First-principles data

| Formula | Symmetry | Case | Theory | Remark | Result |
|---|---|---|---|---|---|
| tetragonal C4N4NiZn | P42/mcm | holes | HSE06 + SOC | The holes are so heavy that they may hop rather than move in bands, which the calculation assumes | Seebeck coefficient α for a doping density of 1e+18/cm³ at 900 K 814 uV/K; Seebeck coefficient α for a doping density of 1e+19/cm³ at 900 K 615 uV/K; Seebeck coefficient α for a doping density of 1e+20/cm³ at 900 K 416 uV/K; Seebeck coefficient α for a doping density of 1e+21/cm³ at 900 K 212 uV/K |
| tetragonal Cl6Cs2HgPt | I4/mmm | - | r²SCAN+rVV10 | - | hole eff. mass (ab plane) 8.0 m_e; hole effective mass along the c axis 0.26 m_e |
| BaLa2Te3 | P-3m1 | - | PBEsol + SOC | - | electron–phonon coupling constant λ 0.28; proportion of the total e-ph coupling strength λ carried by the three lowest-lying branches 21 %; Tc 0.00 K; superconducting Tc from anisotropic theory 0.00 K; electronic heat capacity coefficient renormalised by electron-phonon coupling 9.3 mJ/(K² mol of formula units); spin-summed density of states at the Fermi energy 0.51 per eV per atom |
| tetragonal AgIr3La2Sn4 | P-4m2 | - | HSE06 | - | computed band gap 0.00 eV |
| amorphous Si29Sn29In26Zn16 oxide | - | - | r²SCAN with HSE06's shift | a learned potential made the glass | n (λ = 633 nm) 1.887 |
| triclinic O48Ru15Sr16 | P-1 | - | r²SCAN | - | slope of ln(magnetic moment) vs. ln(volume) 0.20; bulk modulus B 169 GPa |
| Ta3.75Nb1.25Si3 | I4/mcm | random solid solution | r²SCAN | - | mixing enthalpy -1.2 meV per atom; regular-solution interaction parameter -0.010 eV per shared site; density 11.5 g/cm^3; relative volume deviation from Vegard's law 0.0 % |
| hexagonal IO6RbSn | P6322 | - | r²SCAN | - | unsigned quadrupole coupling constant (QCC) of O 8.62 MHz; O NQR frequency ν_NQR (highest line) 2.47 MHz |
| tetragonal AuCa4Cu | I422 | - | PBEsol | - | min. optical phonon freq. at Γ (imag. as negative) -42.79 cm⁻¹ |
| amorphous Ge44Si26Se30 | - | - | r²SCAN+rVV10 | a learned potential made the glass | harmonic heat capacity at 500 K 0.382 kJ/(kg K); harmonic heat capacity at 600 K 0.386 kJ/(kg K) |
| orthorhombic Cu4Se5Te | Pmmn | arsenic replacing selenium (next to 4 Cu), substituted fraction x = 1/20 | HSE06 | - | density of electronic states g(E) within roughly 0.4 eV on either side of the Fermi level 0.451 states/eV per atom |
| cubic IrRuScSn | F-43m | - | r²SCAN | - | mean atomic volume 16.3 Å³/atom |
| tetragonal CGa2Ir2Ni4 | P4/mmm | - | MACE-MPA-0 (machine-learned potential) | - | ΔEf -0.20 eV atom⁻¹ |
| MgBr2(0001) on a Rb2Se(111) substrate | - | - | r²SCAN+rVV10 | - | work of separation W_sep 0.142 J/m²; closest atomic contact across the interface 3.45 Å; interface dipole barrier 0.183 eV |
| monoclinic Cu2Li2NpS4 | C2/m | - | r²SCAN | - | E(VB) − E(VB−1) in the spin channel of the valence-band maximum 0.23 eV |
| hexagonal C2GeMgMo4 | P-6m2 | - | PET-MAD-S 1.6 (machine-learned potential) | - | min. optical phonon freq. at Γ (imag. as negative) 69.78 cm⁻¹ |
| ZnMnS2 | P-4m2 | - | HSE06 | - | mean atomic volume 21.1 Å³/atom |
| SrLaGaO4 | I4mm | La vacancy | HSE06 | - | E(3+/+) - E_VBM 0.19 eV; E_CBM - E(3+/+) 4.59 eV; E(+/0) - E_VBM 0.70 eV; E_CBM - E(+/0) 4.09 eV |
| tetragonal Ga4MnSe8Zn | P-4 | - | r²SCAN+rVV10 shifted to the HSE06 gap | - | computed absorption edge offset above Eg 0.04 eV; absorption threshold for vertical transitions at α = 10 μm⁻¹ 3.29 eV; linear absorption coefficient (direct transitions, 589 nm) 0.00 per μm; ideal solar conversion efficiency of a 0.5 micron thick PV cell without phonon-assisted absorption 9.3 % |
| rhombohedral PdRuSi4 | R-3m | - | LDA | - | ΔEf -0.34 eV atom⁻¹ |
| tetragonal In2ScSn | P4/mmm | - | r²SCAN | - | EFG Vzz (Sc) 0.54 ×10²¹ V/m²; EFG asymmetry (Sc) 0.00; unsigned quadrupole coupling constant (QCC) of Sc 2.88 MHz; Sc NQR frequency ν_NQR (highest line) 0.616 MHz; EFG Vzz (In) 6.88 ×10²¹ V/m²; EFG asymmetry (In) 0.63 |
| Si2N2O(110) on a TiO2(101) [I41/amd] substrate | - | - | r²SCAN+rVV10 | - | work of separation W_sep 1.53 J/m²; closest atomic contact across the interface 1.68 Å; interface dipole barrier 0.984 eV |
| rhombohedral Fe8TaTi3 | R3m | - | r²SCAN | - | magnetic moment 1.18 μB/atom |
| tetragonal Ba2Cl2Cu3O4 | I4/mmm | - | RPBE | - | ΔEf -1.44 eV atom⁻¹ |